Formula	Symmetry	Case	Functional	Mean Ge 3d5/2 binding energy with a core hole [eV]	Range of the Ge 3d5/2 binding energies over the sites [eV]
Nb2Ni3Ge	P63/mmc, No. 194	element: Ge	r²SCAN, with a core hole	28.56	0.00